{"compound": "Sr3TeO6", "space_group": "R-3", "method": "DFT (PBEsol)", "unit cell volume (hexagonal axes) [Å³]": 445.8, "number of atoms in the cell": 30}
{"compound": "Ba3 Er4 O9", "space_group": "R32", "method": "r2SCAN meta-GGA", "unit cell volume (hexagonal axes, Z = 3) [Å³]": 793.9}
{"compound": "ZrTiSe2S4", "space_group": "Pm", "method": "HSE06+D3(BJ)", "unit cell volume [Å³]": 155.4, "number of atoms in the cell": 8}
{"compound": "V2ZnN", "space_group": "P63/mmc", "method": "SG4", "unit cell volume [Å³]": 91.05, "number of formula units Z": 2}
{"compound": "TiCo2CuAlGa", "space_group": "Amm2", "method": "PET-OMat-S (machine-learned potential)", "unit cell volume [Å³]": 153.6, "number of formula units Z": 2}
{"compound": "rubidium tin trichloride", "space_group": "P21/m", "method": "DFT (PBEsol)", "unit cell volume (10 atoms) [Å³]": 322.2, "volume per atom [Å³]": 32.22}
{"compound": "Ag2 Al4 Ga1", "space_group": "R-3m", "method": "DFT (PBEsol)", "unit cell volume (hexagonal axes) [Å³]": 344.5, "number of formula units Z": 3, "volume per atom [Å³]": 16.40}
{"compound": "Ba3ScRhO6", "space_group": "R-3c", "method": "r2SCAN meta-GGA", "unit cell volume (hexagonal axes) [Å³]": 1014, "number of formula units Z": 6}
{"compound": "Co1 Th1 Y2", "space_group": "Pnma", "method": "r2SCAN meta-GGA", "unit cell volume (16 atoms) [Å³]": 429.3}
{"compound": "ordered Ge0.2Si0.8C", "space_group": "Imm2", "method": "r2SCAN meta-GGA", "unit cell volume (20 atoms) [Å³]": 212.6}
{"compound": "Li2B3N3Br2", "space_group": "P321", "method": "rev-vdW-DF2", "unit cell volume (10 atoms) [Å³]": 163.0}
{"compound": "ordered PbS0.5Te0.5", "space_group": "R-3m", "method": "DFT (PBE)", "unit cell volume (hexagonal axes) [Å³]": 372.3, "number of atoms in the cell": 12}
{"compound": "K5 Li1 Se3", "space_group": "P-62m", "method": "PET-MAD-S 1.6 (machine-learned potential)", "unit cell volume [Å³]": 317.5, "number of atoms in the cell": 9}
{"compound": "1T-Sc2CCl2", "space_group": "P-3m1", "method": "DFT-LDA", "unit cell volume (Z = 1) [Å³]": 84.51}
{"compound": "ordered Ge0.125Si0.875", "space_group": "R3", "method": "GFN1-xTB (tight binding)", "unit cell volume (hexagonal axes, 24 atoms) [Å³]": 491.5}
{"compound": "Ge1 Pt1 Si1", "space_group": "Imm2", "method": "HSE06 hybrid DFT", "unit cell volume [Å³]": 97.45, "number of atoms in the cell": 6, "volume per atom [Å³]": 16.24}
{"compound": "Al2 Hf2 O7", "space_group": "C2/m", "method": "MACE-MPA-0 (machine-learned potential)", "unit cell volume (Z = 2) [Å³]": 280.3, "volume per atom [Å³]": 12.74}
{"compound": "Zn2GeS4", "space_group": "I-42m", "method": "HSE06 hybrid DFT", "unit cell volume (Z = 2) [Å³]": 303.7, "volume per atom [Å³]": 21.69}
{"compound": "C2 P2 Ti3 V1", "space_group": "P-3m1", "method": "HSE06 hybrid DFT", "unit cell volume [Å³]": 190.4, "number of formula units Z": 2, "volume per atom [Å³]": 11.90}
{"compound": "Y2ScPt7P3", "space_group": "I-4m2", "method": "r2SCAN meta-GGA", "unit cell volume [Å³]": 443.0, "number of formula units Z": 2, "volume per atom [Å³]": 17.04}
{"compound": "wurtzite zinc(II) sulfide", "method": "DFT (PBEsol)", "unit cell volume (4 atoms) [Å³]": 76.90}
{"compound": "Ni3 O2", "space_group": "R-3m", "method": "DFT-LDA", "unit cell volume (hexagonal axes, Z = 3) [Å³]": 154.3, "volume per atom [Å³]": 10.29}
{"compound": "Nb2 Pd1 Pt5", "space_group": "C222", "method": "BEEF-vdW", "unit cell volume [Å³]": 257.2, "number of atoms in the cell": 16, "volume per atom [Å³]": 16.07}
{"compound": "Hf1 S8 Sn3", "space_group": "P-3m1", "method": "r²SCAN+D3(BJ)", "unit cell volume (Z = 1) [Å³]": 275.8}